First-principles data

Compound; Symmetry; Method; Result
orthorhombic Y₆In₃O; Cmc2₁; DFT-r2SCAN; "cell volume V 1094 Å³; number of formula units Z 4"
tetragonal ScTi₃Al₁₂; P4mm; MACE-MPA-0 (machine-learned potential); "cell volume (Z = 1) 254.9 Å³; volume per atom 15.93 Å³"